Task: estimate the r2SCAN+rVV10 shifted to the HSE06 gap result for C7H7NS4W (P-1).
Answer: refractive index at long wavelengths 2.22, electronic permittivity 4.91, refractive index at 589 nm 2.41, birefringence at long wavelengths 0.282, birefringence at 589 nm 0.365 and onset of direct absorption at 1 per μm 2.30 eV

Q: What does r2SCAN give for Ca2Pt3Cu (P63/mmc)?
A: The nearest neighbours (Pt–Cu) is 2.63 Å and the nearest neighbours (Ca–Pt) is 3.07 Å.

Q: What does r2SCAN give for trigonal NaCuCdF6 (P-31c, No. 163)?
A: The formation energy is -2.25 eV per atom.

Task: estimate the r2SCAN result for MnCr2S4 (C2/m) (at 300 K).
Answer: median free path (heat carriers) 24 nm, median speed (heat carriers) 3.1 km/s and median lifetime (heat carriers) 8.0 ps

Task: estimate the r2SCAN+U result for orthorhombic YCrTiO5 (Pbam, No. 55).
Answer: formation energy -3.28 eV per atom

Q: What does PET-OMat-S (machine-learned potential) give for rhombohedral CoIr3Sb4Te4 (R3, No. 146) (biaxial ε_∥ = -1.2%, (0001) plane)?
A: The lowest optical phonon at the zone centre (negative if imaginary) is 86.10 cm⁻¹.

Q: What does r2SCAN give for BaAgCuAs2 (I-4m2)?
A: The density of states within about 0.2 eV of the Fermi level is 0.330 states/eV per atom, the Drude plasma energy (mean over directions) is 2.545 eV, the Drude plasma energy (in the basal plane) is 2.486 eV, the Drude plasma energy (along c) is 2.657 eV, the resistivity times mean free path, ρλ (mean over directions) is 34.88 10⁻¹⁶ Ω m² and the resistivity times mean free path, ρλ (in the basal plane) is 38.77 10⁻¹⁶ Ω m².

Q: What does r2SCAN+rVV10 shifted to the HSE06 gap give for CsRbI2 (P4/mmm)?
A: The onset of direct absorption at 1 per μm is 4.95 eV, the computed onset above band gap is 0.20 eV, the onset of direct absorption at 10 per μm is 5.27 eV, the direct absorption at 589 nm is 0.00 per μm and the efficiency of an ideal solar cell 0.5 μm thick by direct absorption is 0.0 %.

Task: estimate the PBEsol result for monoclinic CuAl2Se3I (Cm, No. 8) (at 4 gigapascals).
Answer: lowest optical phonon at the zone centre (negative if imaginary) 35.50 cm⁻¹

Task: estimate the HSE06 with spin–orbit coupling result for conduction-band electrons in triclinic BiCuMo2O8 (P1, No. 1).
Answer: Seebeck coefficient at 600 K (doping 1e+18 per cm³) -754 μV/K, Seebeck coefficient at 600 K (doping 1e+19 per cm³) -555 μV/K, Seebeck coefficient at 600 K (doping 1e+20 per cm³) -358 μV/K and Seebeck coefficient at 600 K (doping 1e+21 per cm³) -171 μV/K

Q: What does HSE06 with spin–orbit coupling give for p-type transport in monoclinic Cu2GaAlSe2S2 (C2, No. 5)?
A: The Seebeck coefficient at 600 K (doping 1e+18 per cm³) is 674 μV/K, the Seebeck coefficient at 600 K (doping 1e+19 per cm³) is 477 μV/K, the Seebeck coefficient at 600 K (doping 1e+20 per cm³) is 289 μV/K and the Seebeck coefficient at 600 K (doping 1e+21 per cm³) is 141 μV/K.

Q: What does r2SCAN give for trigonal Zr3CBiN (P-3m1, No. 164)?
A: The volume is 16.4 Å³ per atom.

Q: What does r2SCAN give for Mg6In2Ga (P-62m)?
A: The colour CIELAB (L*) is 91, the colour CIELAB (a*) is -1, the colour CIELAB (b*) is -1 and the colour CIELAB (C*) is 2.

Task: estimate the r2SCAN result for tetragonal Sc2IrPt (P4/mmm, No. 123).
Answer: permittivity at 633 nm (ε1) -7.2 and permittivity at 633 nm (ε2) 10

Task: estimate the r2SCAN+U result for trigonal GdMnSbO6 (P312, No. 149).
Answer: Curie Weiss temperature 1.3 K

Q: What does r2SCAN+rVV10 give for MgGeAs2 (110) grown on CdGeAs2 (110) (remark: not checked against measurements)?
A: The valence offset (film less substrate) is -0.34 eV and the conduction offset (film less substrate) is 0.76 eV.

Task: estimate the r2SCAN result for rhombohedral LaRhCuZn (R3m, No. 160).
Answer: quadrupole coupling size (Zn) 24.2 MHz and highest NQR line (Zn) 7.27 MHz

Q: What does optB88-vdW give for tetragonal Zr4Al (I4/m, No. 87)?
A: The volume is 21.5 Å³ per atom.

Task: estimate the PBEsol result for monoclinic Y3Au2Ge4 (C2/m, No. 12).
Answer: volume 20.7 Å³ per atom

Q: What does r2SCAN+rVV10 give for amorphous tantalum tungsten germanium oxide (W/(Ta+W+Ge) = 0.25, Ge/(Ta+W+Ge) = 0.19) (remark: a learned potential made the glass)?
A: The mean Born charge (Ge) is 4.03 e, the mean Born charge (O) is -2.22 e, the mean Born charge (Ta) is 6.27 e and the mean Born charge (W) is 5.50 e.

Q: What does r2SCAN+rVV10 give for trigonal Ti2TaS6 (P-31m, No. 162)?
A: The interband ε2 (0.5 eV) is 0.19, the interband ε2 (0.75 eV) is 0.61, the interband ε2 (1 eV) is 7.3, the interband ε2 (1.25 eV) is 8.4, the interband ε2 (1.5 eV) is 9.6 and the interband ε2 (2 eV) is 12.

Task: estimate the r2SCAN+rVV10 result for Ir2Ni (P-3m1) (+2% uniaxial strain along [11-20], other dimensions held).
Answer: density of states within about 0.2 eV of the Fermi level 1.095 states/eV per atom, mean Fermi velocity 4.424 10⁵ m/s, spin polarisation near the Fermi level -22.54 %, largest spin moment on one atom 0.563 μB, energy relative to the unstrained cell 9.552 meV/atom and uniaxial stress, positive in tension 11.23 GPa

Q: What does r2SCAN give for orthorhombic MnCu4Au3 (Pmma, No. 51)?
A: The sizes of spin moments (with spin-orbit coupling, Mn) is 4.10 μB.

Task: estimate the r2SCAN+rVV10 with HSE06 band edges result for a Li-on-Mg substitution in monoclinic Ca5MgTe6 (C2/m, No. 12) (at the allowed chemical potentials that minimize its formation energy).
Answer: formation energy with Fermi level in mid gap -0.31 eV

Task: estimate the r2SCAN result for the (120) surface of BaCu7HgIn7O16 (C2/m).
Answer: surface energy 0.67 J/m²

Task: estimate the HSE06 result for cubic MgHg3Se4 (P-43m, No. 215).
Answer: computed band gap 0.73 eV

Task: estimate the r2SCAN+rVV10 result for rhombohedral manganese diselenide (MnSe2) (R-3m, No. 166).
Answer: formation energy -0.68 eV per atom
In the lab, MnSe2 (Pa-3) shows a formation enthalpy of -40 kcal/mol.

Task: estimate the r2SCAN result for ScHf3 (Pmm2).
Answer: reflectance (450 nm) 53 %, reflectance (550 nm) 56 %, reflectance (633 nm) 49 % and reflectance (650 nm) 48 %

Q: What does HSE06 with spin–orbit coupling give for Sr4AsNTe (Cmcm)?
A: The undoped conductivity over relaxation time (600 K) is 6.4e-05 ×10¹⁸ per Ω m s and the undoped conductivity over relaxation time (900 K) is 0.0048 ×10¹⁸ per Ω m s.

Task: estimate the r2SCAN result for monoclinic Pb4Cd2Se3STe2 (Cm, No. 8).
Answer: mean distance from Se to its 6 nearest neighbours 3.048 Å and mean distance from S to its 6 nearest neighbours 2.935 Å

Q: What does r2SCAN with hybrid band edges give for a-Al0.8Mg0.2O1.4/4H-SiC (remark: a learned potential made the glass; this method failed a lab check: barrier for electrons)?
A: The electron barrier is 0.954 eV.

Task: estimate the r2SCAN+rVV10 result for Ca-terminated CaTiO3 (010) covered by Cr (110) (remark: this method failed a lab check: a work of adhesion's change between two substrates).
Answer: work of separation 1.34 J/m², work of adhesion (at most twice the metal's surface energy) 1.34 J/m² and contact angle 125 degrees